Q: What does HISS give for AgZnInTe₂Se (P1)?
A: The ΔE_mix vs. Cm AgZnInTe₃ and Cm AgZnInSe₃ is 7.845 meV/atom.